formula, space group, theory, formation energy [eV/atom]
Ba4MgScRuMoO12, "Pmmn, No. 59", r2SCAN+U+rVV10, -2.9